Computed values

formula & space group & case & functional & surface energy [J/m2] \\
\hline
V$_{3}$C (110) surface & Cmcm, #63 & d$_{slab}$ = 8.4 Å & PET-MAD-S 1.6 (machine-learned potential) & 3.41 \\
W$_{3}$Re (210) surface & Pm$\bar{3}$n, #223 & - & DFT-r2SCAN & 3.60 \\
RuO$_{2}$ (100) surface & I4$_{1}$/amd, #141 & - & DFT-r2SCAN & 1.09 \\
zinc blende MgTe (110) surface & - & - & r2SCAN+rVV10 & 0.47 \\